Calculated properties

Within r2SCAN meta-GGA, Y2PtIn3 (Pmm2) is found to have a ħω_p of 4.19 eV, a root-mean-square Fermi velocity of 5.59 ×10⁵ m/s, a ρλ of 17.1 ×10⁻¹⁶ Ω m², an ω_p,min of 2.57 eV, a maximum plasma energy ħω_p of 5.74 eV and a product of resistivity and electron mean free path along the most favourable axis of 9.54 ×10⁻¹⁶ Ω m².
Ga2 Ti1 Zn1 (No. 51) was studied in r2SCAN meta-GGA, where its mass density equals 7.06 g/cm^3, its energy above the convex hull of competing phases equals -10 meV per atom, its cohesive energy equals 3.37 eV/atom and its density of states at the Fermi level equals 0.26 per eV per atom.